First-principles data

rVV10 predicts that ScCl3 (R-3) has a unit-cell volume (hexagonal axes, 24 atoms) of 616.1 Å³. SevenNet-0 (machine-learned potential) predicts that Al$_4$InBN$_6$ (P3m1, #156) has a volume of the conventional unit cell of 128.4 Å³ and a number of formula units Z of 1. r2SCAN predicts that cubic perovskite ZrSrO$_3$ has a conventional cell volume of 71.02 Å³ and a number of atoms in the cell of 5. PBEsol gives NaCl-type ScS a conventional cell volume (Z = 4) of 136.4 Å³.